Simulation summary

r²SCAN gives CrNi6In in P4/mmm a cell volume of 94.00 Å³, a number of atoms in the cell of 8 and a volume per atom of 11.75 Å³.